At the r2SCAN+rVV10 level, Ba2NBr in R-3m, rhombohedral shows a me* of 0.57 m_e.